First-principles data

Formula & Space group & Method & Minimum molybdenum–oxygen bond distance d_min [Å] & Minimum iron–oxygen bond distance d_min [Å] & Minimum strontium–oxygen bond distance d_min [Å] \\
\hline
SFMO & #14 & r2SCAN+U & 1.91 & 1.99 & 2.55 \\